hexagonal Sc3Pd2In3 (#189) | r2SCAN | interband ε2 (0.5 eV) 54 | interband ε2 (0.75 eV) 40 | interband ε2 (1 eV) 44 | interband ε2 (1.25 eV) 33 | interband ε2 (1.5 eV) 28 | interband ε2 (2 eV) 17
orthorhombic Y4BS3 (#65) | r2SCAN | interband ε2 (0.5 eV) 5.8 | interband ε2 (0.75 eV) 7.4 | interband ε2 (1 eV) 11 | interband ε2 (1.25 eV) 13 | interband ε2 (1.5 eV) 10 | interband ε2 (2 eV) 7.0
monoclinic Ca2Au7Sn2 (#12) | r2SCAN | interband ε2 (0.5 eV) 93 | interband ε2 (0.75 eV) 58 | interband ε2 (1 eV) 35 | interband ε2 (1.25 eV) 26 | interband ε2 (1.5 eV) 21 | interband ε2 (2 eV) 15
rhombohedral Zn17Ga2 (#166) | r2SCAN | interband ε2 (0.5 eV) 201 | interband ε2 (0.75 eV) 145 | interband ε2 (1 eV) 89 | interband ε2 (1.25 eV) 78 | interband ε2 (1.5 eV) 51 | interband ε2 (2 eV) 30
tetragonal Pt9ZnGa2 (#123) | r2SCAN | interband ε2 (0.5 eV) 35 | interband ε2 (0.75 eV) 28 | interband ε2 (1 eV) 29 | interband ε2 (1.25 eV) 27 | interband ε2 (1.5 eV) 24 | interband ε2 (2 eV) 37
hexagonal Nb2CoAl3 (#194) | r2SCAN | interband ε2 (3 eV) 18 | interband ε2 (5 eV) 8.3
MgNi2Sn (P63/mmc) | r2SCAN | interband ε2 (3 eV) 15 | interband ε2 (5 eV) 10
tetragonal Mg2Au6Al (#136) | r2SCAN | interband ε2 (3 eV) 5.9 | interband ε2 (5 eV) 4.6